Calculated properties

| crystal | symmetry | case | functional | result |
|---|---|---|---|---|
| cubic Nb₃CuN (niobium copper nitride) | Pm3̄m | - | DFT (PBEsol) | density of states within about 0.2 eV of the Fermi level 0.872 states/eV per atom; shear modulus (Hill average) 73.32 GPa; Young's modulus (Hill average) 198.2 GPa; elastic constant C11 358.9 GPa; elastic constant C12 154.4 GPa; elastic constant C44 58.55 GPa |
| orthorhombic Sr₂AuCu intermetallic | Amm2 | - | HSEsol+SOC | density of states within about 0.2 eV of the Fermi level 0.464 states/eV per atom; mean Fermi velocity 5.601 10⁵ m/s |
| tetragonal Nb₅MnPt₄ intermetallic | P4/mmm | with the lattice vectors of Nb₅MnRh₄ | DFT-LDA | density of states within about 0.2 eV of the Fermi level 0.907 states/eV per atom |
| monoclinic CGe₂Ni₂Y₂ | C2/m | at 12 GPa | r2SCAN meta-GGA | density of states within about 0.2 eV of the Fermi level 0.623 states/eV per atom |